Within r2SCAN, orthorhombic lanthanum silver silicide (La₃Ag₄Si₄) [Immm] is found to have a volume of the conventional unit cell of 473.0 Å³ and a number of formula units Z of 2.
β-tridymite SiO2 [P63/mmc] was studied in rigid-ion Morse (force field), where its unit cell volume equals 204.1 Å³ and its number of atoms in the cell equals 12.
Within SevenNet-l3i5 (machine-learned potential), β-copper monochloride is found to have a unit cell volume of 78.75 Å³, a number of formula units Z of 2 and a volume per atom of 19.69 Å³.
Within r2SCAN, tetragonal intermetallic SrAu₃Ga₄ [P4/mmm] is found to have a volume of the unit cell (8 atoms) of 165.2 Å³.
Within r²SCAN+rVV10, orthorhombic Er4 O4 S3 [Amm2] is found to have a unit cell volume (Z = 2) of 353.8 Å³.
Within PBEsol, orthorhombic intermetallic TaW₇ [Cmmm] is found to have a unit cell volume of 254.0 Å³ and a number of atoms in the cell of 16.
Within PBEsol, orthorhombic intermetallic CaAlGa₂ [Cmcm] is found to have a unit cell volume (16 atoms) of 315.6 Å³ and a volume per atom of 19.72 Å³.
FeCo3 [Pm-3m] was studied in optB88-vdW, where its conventional cell volume equals 44.18 Å³, its number of formula units Z equals 1 and its volume per atom equals 11.04 Å³.
hexagonal Br1 Li2 Nb1 Se2 [P6̄m2] was studied in HSE06+D3, where its cell volume (Z = 1) equals 102.2 Å³.
BaAgInTe2 [R3m] was studied in r2SCAN, where its volume of the conventional unit cell (hexagonal axes, Z = 3) equals 548.0 Å³.
Within r2SCAN, Ca2ZnGe3 [P63/mmc] is found to have a unit cell volume (Z = 2) of 267.0 Å³ and a volume per atom of 22.25 Å³.
Sc3PN [Pnma] was studied in r2SCAN, where its unit cell volume (Z = 4) equals 316.8 Å³.